Computed values

Calculations on La2SeS2 [Cmc2_1] with r2SCAN+rVV10 yield an energy above hull of 84 meV/atom, a cohesive energy of 5.87 eV/atom and a density of 5.41 g/cm³.